Simulation summary

formula; symmetry; theory; bandgap pressure coefficient αP [meV/GPa]; calculated band gap volume deformation potential [eV]; calculated dE_g^dir/d ln V [eV]; relative change in magnetic moment per unit volumetric strain, (dM/M)/(dV/V); bulk modulus of elasticity [GPa]
Mn₂BaP₂; I4/mmm; r²SCAN; -47.4; 2.59; 2.20; 0.44; 54.6